We ran r2SCAN on Y2ScRh5Si2 [P4/mbm] and found that its electric field gradient Vzz at Si is -1.21 ×10²¹ V/m² and its EFG asymmetry parameter η at the Si site is 0.48.

We ran r2SCAN on ScZrSeS [R3m] and found that its ε′(633 nm) is -3.9 and its imaginary relative permittivity (2nk) at 633 nm is 17.

When Sc2Co3Al [P63/mmc] is calculated with r2SCAN, the theoretical density is 5.55 g/cm^3.

When Pt2Se3 [R-3m] is calculated with r2SCAN+rVV10, the platinum phonon band centre is 135 cm⁻¹ and the selenium phonon band centre is 175 cm⁻¹.

We ran Stillinger-Weber (force field) on ordered Cd0.8Hg0.2Te [I-4m2] and found that its C44 is 22.14 GPa, its VRH Poisson's ratio is 0.308, its longitudinal wave speed cL in a polycrystal is 3.273 km s⁻¹, its transverse wave speed cT in a polycrystalline solid is 1.724 km s⁻¹ and its elastic Debye temperature θD is 177.3 K.

We ran r2SCAN on KYCu2P2 [P-3m1] and found that its potassium 3p occupation number per atom is 6.0, its K 3p-band center vs. EF (occupied states) is -15.20 eV, its yttrium 4d occupation number per atom is 2.1, its copper 3d occupation number per atom is 9.7, its Cu 3d-band center vs. EF (occupied states) is -3.55 eV and its phosphorus 3p occupation number per atom is 4.3.

We ran r2SCAN on HfNiPt [P4/nmm] and found that its ωp is 3.89 eV, its √⟨v_F²⟩ is 5.07 ×10⁵ m/s, its resistivity–mean free path product (ρλ) is 17.9 ×10⁻¹⁶ Ω m², its plasma frequency along the direction where it is lowest is 3.12 eV, its plasma frequency along the direction where it is highest is 4.22 eV and its ρ0λ along the best axis is 14.9 ×10⁻¹⁶ Ω m².

When ordered Cd0.5Zn0.5Se [Cm] is calculated with r2SCAN+rVV10 and r2SCAN, the k²_max (thickness-shear mode) is 1.1 %, the maximum effective transverse piezoelectric stress constant of a clamped thin film is 0.18 C/m2 and the energy harvesting figure of merit in the optimum orientation is 0.4 GPa.

When RbAuS2 [P4/mbm] is calculated with G0W0 with the Bethe-Salpeter equation (from r2SCAN) (remark: estimated for the indirect exciton, with the direct one at 2.16 eV), the theoretical optical energy gap from BSE on top of G0W0 is 1.76 eV.

We ran r2SCAN on Hf4Ir3Cu [I4/mmm] and found that its modulus of elasticity in shear is 47.2 GPa, its Young's modulus is 130 GPa, its Poisson ratio (ν) is 0.37, its theoretical density is 16.1 g/cm^3, its bulk modulus of elasticity is 166 GPa and its universal anisotropy factor AU is 1.2.

We ran r2SCAN on BaGa2Sn4 [Cmmm] and found that its ωp is 5.94 eV, its √⟨v_F²⟩ is 9.16 ×10⁵ m/s, its resistivity–mean free path product (ρλ) is 13.7 ×10⁻¹⁶ Ω m², its plasma frequency along the direction where it is lowest is 3.67 eV, its plasma frequency along the direction where it is highest is 6.92 eV and its ρ0λ along the best axis is 10.5 ×10⁻¹⁶ Ω m².

We ran r2SCAN+rVV10 shifted to the HSE06 gap on K2Mg2Se2S [C2/m] and found that its refractive index at 51° from [001] at a wavelength of 589 nm is 2.02, its refractive index at 589 nm for light polarized at 18° to a is 2.03 and its RI at 589 nm (along b) is 2.04.

When thallium hexachloroplatinate (111) deposited on hexagonal molybdenum ditelluride (0001) is calculated with r2SCAN+rVV10 with HSE06 band edges, the valence band discontinuity ΔEv (positive if higher in Tl2PtCl6) is -1.91 eV and the conduction band discontinuity ΔEc (positive if higher in Tl2PtCl6) is -0.560 eV.

When Ti3V2As3 [P63/mcm] is calculated with r2SCAN, the titanium 3d occupation number per atom is 3.1, the Ti 3d-band center vs. EF (occupied states) is -2.12 eV, the vanadium 3d occupation number per atom is 4.1, the V 3d-band center vs. EF (occupied states) is -2.16 eV, the arsenic 4s occupation number per atom is 1.5 and the As 4s-band center vs. EF (occupied states) is -12.62 eV.

When CaRh6Se8 [R-3] is calculated with r2SCAN, the theoretical electronic band gap is 0.0 eV.

When EuTiSiO5 [C2/c] is calculated with r2SCAN, the average volume per atom is 12 Å^3/atom.